First-principles data

formula & space group & case & method & remark & result & experiment \\
\hline
Ba$_{2}$GeP$_{2}$ & P2$_{1}$/c, monoclinic & - & G0W0@r2SCAN & - & bandgap calculated with G0W0 1.08 eV & - \\
HfKFrO$_{3}$ & Cmcm, orthorhombic & - & r²SCAN & - & electric field gradient V$_{zz}$ at Hf -16.8 ×10²¹ V/m²; Hf quadrupolar asymmetry parameter η$_{Q}$ 0.76; Hf NQCC (absolute value) 1370 MHz; Hf NQR frequency ν$_{NQR}$ (highest line) 275 MHz & - \\
β-NiC$_{2}$O$_{4}$ & - & - & r2SCAN+U & - & pressure coefficient of the highest-frequency mode 2.6 cm-1/GPa; Grüneisen parameter of the highest-frequency mode 0.09; lowest mode Grüneisen parameter γ$_{i}$, excluding modes below 50 cm-1 -0.25; incompressibility 57 GPa & - \\
Sn$_{3}$NaK$_{3}$Se$_{8}$ & P4/nbm, tetragonal & geometry from r2SCAN plus rVV10 nonlocal correlation & G0W0@r2SCAN & - & calculated bandgap 2.94 eV & Sn3NaK3Se8 (tetragonal): band gap 2.2 eV \\
AlCu$_{2}$Ir & F-43m, cubic & - & vdW-DF3-opt1 & - & electronic density of states near the Fermi level (within about 0.2 eV) 0.354 states/eV per atom; average v$_{F}$ 7.260 10⁵ m/s; c$_{11}$ 186.6 GPa; c$_{12}$ 201.4 GPa; c$_{44}$ 108.7 GPa & - \\
CdCr2SnO6 & R3 & - & mTASK & - & largest single-site spin moment (m$_{max}$) 3.122 Bohr magnetons & - \\
ordered In$_{0.25}$Ga$_{0.75}$N & P3m1, trigonal & N-on-Ga antisite, on the 1b lattice site, (x, y, z) = (1/3, 2/3, 0.74) & r2SCAN with HSE06 band edges & further charges may be stable & ZPL energy for hole capture by the 0 charge state 0.94 eV; relaxation energy E$_{rel}$ (hole capture, initial charge 0) 0.74 eV; average vibrational quantum for hole capture by a center of charge 0 64 meV; lower-bound Huang-Rhys factor for capture of a hole by the defect with charge 0 11.6; classical hole capture barrier (q = 0) 0.01 eV & - \\
NbScSb & I4/mmm, tetragonal & - & r²SCAN & - & 450 nm reflectance 43 %; 550 nm reflectance 53 %; 633 nm reflectance 56 %; 650 nm reflectance 57 % & - \\